DFT results

Within DFT (PBE), AlCuTa2 in Pmmm is found to have a unit cell volume of 63.71 Å³ and a number of formula units Z of 1.
Cd2HgMg2S5 in R3m was studied in DFT (PBEsol), where its unit cell volume (hexagonal axes, 30 atoms) equals 720.8 Å³.